First-principles data

MgCaTe2 (P4/mmm, no. 123) was studied in BLYP, where its unit cell volume (4 atoms) equals 126.2 Å³ and its volume per atom equals 31.54 Å³.

Ta2Mn4FeIr (Pm, no. 6) was studied in DFT (r2SCAN) (remark: not the ground state; doubtful), where its cell volume (Z = 1) equals 116.5 Å³ and its volume per atom equals 14.57 Å³.